Calculations on nickel monosilicide (111) grown on indium fluoride (10-14) with r²SCAN+rVV10 yield a shortest distance across of 1.68 Å.
Calculations on La6RuIr2Pd (R3) with r²SCAN yield an elastic constant (C11) of 72.1 GPa, an elastic constant (C12) of 41.0 GPa, an elastic constant (C13) of 40.3 GPa, an elastic constant (C33) of 74.7 GPa, an elastic constant (C44) of 21.6 GPa and an elastic constant (C14) of -0.9 GPa.
Calculations on CuZn₅ (Cmmm, No. 65) (in the unit cell of AgZn₅) with GGA-PBEsol yield a reflectance at 589 nm of 89.00 %, a refractive index at 589 nm of 0.876, an extinction coefficient at 589 nm of 5.325, a refractive index at 193 nm of 0.338 and an extinction coefficient at 193 nm of 1.834.
Calculations on YbTaO4 (I41/amd) with GGA-PBEsol (remark: 4f levels left out) yield a computed band gap of 4.25 eV.
With r²SCAN+U, we obtain for Co₃Li₄Ni₅O₁₆ (Cm, No. 8) a volume of 9.1 Å³/atom.
With r²SCAN with spin–orbit coupling, we obtain for InSiS3 (C2/m) a undoped Seebeck coefficient (best conducting, 900 K) of -696 μV/K and a undoped Seebeck coefficient (second, 900 K) of -834 μV/K.
With HSEsol, we obtain for Cu2CoSnSe4 (I-42m) a net magnetic moment of 0.37 μB/atom.
Calculations on LaMgZn (P-62m, No. 189) with r²SCAN yield a shear modulus of 21.6 GPa, a Young's modulus of 55.8 GPa, a Poisson ratio of 0.29, a density of 5.01 g/cm³, a hydrostatic bulk modulus of 44.5 GPa and a universal anisotropy index of 0.65.
Calculations on Nb₂SbZr (Cmcm, No. 63) with r²SCAN yield a nearest neighbours (Nb–Sb) of 2.85 Å, a nearest neighbours (Nb–Nb) of 2.87 Å and a nearest neighbours (Zr–Sb) of 2.93 Å.
With r²SCAN+U, we obtain for Am₃Cr₄LaO₁₂ (Pm, No. 6) an electron density of states mass of 3.8 m_e, an effective density of conduction states at 300 K of 1.8e+20 per cm³, a distance to the next conduction band of its spin of 0.06 eV, a distance to the conduction bottom of the other spin of 1.60 eV, a hole mass of 4.4 m_e and a hole density of states mass of 3.0 m_e.
Calculations on Cd₃Mg₇S₈Se₂ (P3m1, No. 156) with r²SCAN yield a net magnetic moment of 0.00 μB/atom.
Calculations on AuBi₃CoCu (P-3m1, No. 164) (biaxial ε∥ = -1.6%, (11-20) plane) with PBEsol+DMFT yield a largest lasting moment of a d shell in the paramagnet of 0.337 μB, a largest instantaneous moment of a d shell of 1.417 μB and a mass enhancement of the quasiparticles of 1.362.
Calculations on C2/m TaSb2(20-1) on F-43m SiC(110) with r²SCAN+rVV10 yield a shortest distance across of 2.18 Å and an interface dipole of -0.17 eV.
Calculations on Ag₃Ba₃Sr₂ (Cmcm, No. 63) with r²SCAN yield a site moments (Sr) of 0.04 μB.
Calculations on In₃La₂S₆Y (C2/m, No. 12) (biaxial ε∥ = +2.25%, (010) plane) with HSE12 yield a computed smallest direct gap of 2.570 eV.
Calculations on a 2D sheet of S₃Sn₂ (P2₁/m, No. 11) (1 monolayer) with rVV10 yield a cleavage energy of 0.44 J/m2.